Mg2RhZn (space group Cmcm) by r2SCAN meta-GGA → unit cell volume (Z = 4) 265.0 Å³
CoMo2 (space group I4/mcm) by BEEF-vdW → volume of the unit cell 169.5 Å³, number of atoms in the cell 12
ScTeSe (space group P-1) by r2SCAN meta-GGA → cell volume V 157.3 Å³, number of formula units Z 2
Ni5CaN4 (space group P4/m) by r2SCAN meta-GGA → unit cell volume 118.2 Å³, number of atoms in the cell 10, volume per atom 11.82 Å³
SnCl4 (space group P2/c) by PBE+D3(BJ) → cell volume V (10 atoms) 272.1 Å³
Fe4ZrMg (space group F-43m) by optB88-vdW → volume of the unit cell (24 atoms) 328.8 Å³
TaGdB4 (space group Pbam) by r2SCAN meta-GGA → volume of the conventional unit cell (24 atoms) 265.9 Å³, volume per atom 11.08 Å³
Ga2Ir2La (space group P4/nmm) by r2SCAN meta-GGA → cell volume V (10 atoms) 189.3 Å³, volume per atom 18.93 Å³
Mg2TlSbTe4 (space group R-3m) by r²SCAN+rVV10 → unit cell volume (hexagonal axes) 738.2 Å³, number of formula units Z 3, volume per atom 30.76 Å³
LaPtPdAu (space group Pmmm) by TPSS → volume of the conventional unit cell (Z = 1) 77.38 Å³, volume per atom 19.34 Å³
RbCs3Ge2Cl6Br2 (space group Amm2) by r2SCAN meta-GGA → cell volume 972.8 Å³, number of formula units Z 2
InSrClBr2 (space group P21/m) by r2SCAN meta-GGA → cell volume V (10 atoms) 345.2 Å³